DFT results

With r²SCAN, we obtain for Zr$_{4}$Ta$_{3}$ (space group P6/mmm, no. 191) an imaginary part of the dielectric constant due to interband transitions at 0.5 eV of 111, an imaginary part of the dielectric constant due to interband transitions at 0.75 eV of 76, an imaginary part of the dielectric constant due to interband transitions at 1 eV of 58, an imaginary part of the dielectric constant due to interband transitions at 1.25 eV of 35, an imaginary part of the dielectric constant due to interband transitions at 1.5 eV of 30 and an imaginary part of the dielectric constant due to interband transitions at 2 eV of 27.
With r²SCAN+rVV10, we obtain for Sr$_{3}$Au$_{4}$Bi$_{2}$ (space group C2/m, no. 12) an imaginary part of the dielectric constant due to interband transitions at 3 eV of 8.4 and an imaginary part of the dielectric constant due to interband transitions at 5 eV of 6.3.
With r²SCAN, we obtain for Sr2Rh3 (space group Cmce) an imaginary part of the dielectric constant due to interband transitions at 0.5 eV of 67, an imaginary part of the dielectric constant due to interband transitions at 0.75 eV of 51, an imaginary part of the dielectric constant due to interband transitions at 1 eV of 35, an imaginary part of the dielectric constant due to interband transitions at 1.25 eV of 24, an imaginary part of the dielectric constant due to interband transitions at 1.5 eV of 18 and an imaginary part of the dielectric constant due to interband transitions at 2 eV of 16.
With r²SCAN, we obtain for CuGaO2 (space group I-42d) an imaginary part of the dielectric constant due to interband transitions at 0.5 eV of 10, an imaginary part of the dielectric constant due to interband transitions at 0.75 eV of 8.4, an imaginary part of the dielectric constant due to interband transitions at 1 eV of 4.1, an imaginary part of the dielectric constant due to interband transitions at 1.25 eV of 3.1, an imaginary part of the dielectric constant due to interband transitions at 1.5 eV of 2.3 and an imaginary part of the dielectric constant due to interband transitions at 2 eV of 1.5.
Calculations on La2Au4ZnGe3 (space group P-4m2) with r²SCAN yield an imaginary part of the dielectric constant due to interband transitions at 3 eV of 12 and an imaginary part of the dielectric constant due to interband transitions at 5 eV of 7.3.
Calculations on Y$_{2}$RhAuIn$_{4}$ (space group Amm2, no. 38) with r²SCAN yield an imaginary part of the dielectric constant due to interband transitions at 0.5 eV of 44, an imaginary part of the dielectric constant due to interband transitions at 0.75 eV of 31, an imaginary part of the dielectric constant due to interband transitions at 1 eV of 30, an imaginary part of the dielectric constant due to interband transitions at 1.25 eV of 24, an imaginary part of the dielectric constant due to interband transitions at 1.5 eV of 24 and an imaginary part of the dielectric constant due to interband transitions at 2 eV of 20.
Calculations on YPdSi$_{2}$ (space group Pnma, no. 62) with r²SCAN yield an imaginary part of the dielectric constant due to interband transitions at 0.5 eV of 25, an imaginary part of the dielectric constant due to interband transitions at 0.75 eV of 27, an imaginary part of the dielectric constant due to interband transitions at 1 eV of 22, an imaginary part of the dielectric constant due to interband transitions at 1.25 eV of 23, an imaginary part of the dielectric constant due to interband transitions at 1.5 eV of 23 and an imaginary part of the dielectric constant due to interband transitions at 2 eV of 21.
Calculations on Ca$_{2}$Bi$_{4}$Sb (space group I4/mmm, no. 139) with r²SCAN+rVV10 yield an imaginary part of the dielectric constant due to interband transitions at 0.5 eV of 106, an imaginary part of the dielectric constant due to interband transitions at 0.75 eV of 58, an imaginary part of the dielectric constant due to interband transitions at 1 eV of 36, an imaginary part of the dielectric constant due to interband transitions at 1.25 eV of 28, an imaginary part of the dielectric constant due to interband transitions at 1.5 eV of 17 and an imaginary part of the dielectric constant due to interband transitions at 2 eV of 7.9.
With r²SCAN, we obtain for PdCu$_{3}$Al$_{2}$ (space group C2/m, no. 12) an imaginary part of the dielectric constant due to interband transitions at 3 eV of 11 and an imaginary part of the dielectric constant due to interband transitions at 5 eV of 6.6.
With r²SCAN, we obtain for Sr$_{5}$Si$_{7}$ (space group P$\bar{6}$2m, no. 189) an imaginary part of the dielectric constant due to interband transitions at 0.5 eV of 22, an imaginary part of the dielectric constant due to interband transitions at 0.75 eV of 17, an imaginary part of the dielectric constant due to interband transitions at 1 eV of 12, an imaginary part of the dielectric constant due to interband transitions at 1.25 eV of 9.0, an imaginary part of the dielectric constant due to interband transitions at 1.5 eV of 11 and an imaginary part of the dielectric constant due to interband transitions at 2 eV of 8.5.
Calculations on Na$_{4}$AuTl (space group Fmmm, no. 69) with r²SCAN yield an imaginary part of the dielectric constant due to interband transitions at 3 eV of 3.1 and an imaginary part of the dielectric constant due to interband transitions at 5 eV of 1.8.
Calculations on TiCuAuIn (space group F-43m) with r²SCAN yield an imaginary part of the dielectric constant due to interband transitions at 0.5 eV of 29, an imaginary part of the dielectric constant due to interband transitions at 0.75 eV of 27, an imaginary part of the dielectric constant due to interband transitions at 1 eV of 23, an imaginary part of the dielectric constant due to interband transitions at 1.25 eV of 22, an imaginary part of the dielectric constant due to interband transitions at 1.5 eV of 17 and an imaginary part of the dielectric constant due to interband transitions at 2 eV of 13.